BaCu2SnSe4 (space group Ama2) was studied in r2SCAN+rVV10, where its cell volume (32 atoms) equals 835.5 Å³.